Calculated properties

Q: What does r2SCAN meta-GGA give for iron dissolved at low concentration in Cu3Au-type Ni₃Pt (remark: it replaces Ni)?
A: The enthalpy of solution at saturation is 0.01 eV, the solute misfit volume is 1.6 Å³ per solute atom and the solute magnetic moment is 3.3 μ_B.

Task: estimate the r2SCAN+rVV10 result for CaAsSe₃ (P1).
Answer: calculated smallest direct gap 1.40 eV

Task: estimate the DFT-LDA result for BaHfV2O8 (P-3m1).
Answer: lowest optical-branch frequency at the BZ center (negative for an imaginary mode) -31.42 1/cm

Task: estimate the r2SCAN meta-GGA result for Rb₃Sr(PO₄)₂ (C2/m).
Answer: electric field gradient Vzz at Sr 2.17 ×10²¹ V/m², (Vxx − Vyy)/Vzz at the Sr site 0.35, modulus of the strontium nuclear quadrupole coupling e²Qq/h 16.0 MHz, highest pure quadrupole resonance frequency of strontium 2.64 MHz, electric field gradient Vzz at P 0.71 ×10²¹ V/m² and (Vxx − Vyy)/Vzz at the P site 0.01

Q: What does r2SCAN+rVV10 with HSE06 band edges give for Fm3̄m ZrO₂(111) on R3̄m RbLuS₂(0001)?
A: The Ev(ZrO₂) - Ev(RbLuS₂) is -4.43 eV and the Ec(ZrO₂) - Ec(RbLuS₂) is -2.67 eV.

Task: estimate the r2SCAN with spin–orbit coupling result for C₁₀H₈ClN₃O₂ (P1̄).
Answer: SOC-induced valence-band spin splitting 0.00 meV, valence-band linear Rashba/Dresselhaus spin-splitting coefficient 0.00 eV Å, spin splitting ΔCB 0.00 meV and SOC-induced spin-splitting parameter α (conduction band) 0.00 eV Å

Task: estimate the r2SCAN+rVV10 result for Fm3̄m NaI(100) with an I4₁/amd Zr₉S₂(001) overlayer (remark: this method failed a lab check: work of separation).
Answer: interface separation energy 0.78 J m⁻²

Q: What does r2SCAN meta-GGA give for Zn3TeO6 (R3)?
A: The frequency of the strongest Raman-active phonon is 697 1/cm, the Raman peak area percent (strongest line) is 81, the Raman efficiency (strongest line) is 830 ×10⁻⁹ per cm per sr, the summed Raman efficiency ΣS_i (all peaks) is 1000 ×10⁻⁹ per cm per sr and the average electronic dielectric constant is 4.24.

Task: estimate the r2SCAN+rVV10 result for Ag(001) on AlF3(01−12) (rhombohedral trifluoride structure) (remark: this method failed a lab check: a work of adhesion's change between two substrates).
Answer: work of interfacial separation per unit area 0.360 J m⁻², work of adhesion Wad (at most 2γ_metal) 0.364 J m⁻² and contact angle θ 136 degrees

Task: estimate the r2SCAN meta-GGA result for YbCoIn₅ (P4/mmm).
Answer: electric field gradient Vzz at Co 0.58 ×10²¹ V/m², (Vxx − Vyy)/Vzz at the Co site 0.00, modulus of the cobalt nuclear quadrupole coupling e²Qq/h 5.86 MHz and highest pure quadrupole resonance frequency of cobalt 1.26 MHz

Q: What does r2SCAN+rVV10 give for YTe3 (P21/m)?
A: The compression modulus is 30 GPa.

Q: What does r2SCAN meta-GGA give for a EuGe2-type CaSi₂(101̄1) slab (outermost layer Si, subsurface Ca)?
A: The shift of the outer Si atoms toward the vacuum, relative to the slab midplane is -0.25 Å.